Calculated properties

Compound & Space group & Theory & Result \\
\hline
ZrN (zirconium nitride) & P6$_3$/mmc, No. 194 & GGA-PBE & cell volume V 48.66 Å³; number of formula units Z 2 \\
Ba$_4$AlGaTe$_8$ & Pm, No. 6 & PET-OMat-S (machine-learned potential) & conventional cell volume (14 atoms) 532.2 Å³ \\